Simulation summary

Within SevenNet-0 (machine-learned potential), In2Ga3P4As in No. 8 is found to have a cell volume V of 467.4 Å³, a number of formula units Z of 2 and a volume per atom of 23.37 Å³. YB6 in No. 221 was studied in DFT (PBEsol), where its unit cell volume (7 atoms) equals 67.69 Å³. Within PET-OMAD-S (machine-learned potential), Na4Br3Cl in No. 221 is found to have a cell volume of 201.4 Å³ and a number of formula units Z of 1. Within DFT (PBE), Mg2Zn2HF7 in No. 8 is found to have a unit-cell volume (Z = 2) of 276.4 Å³.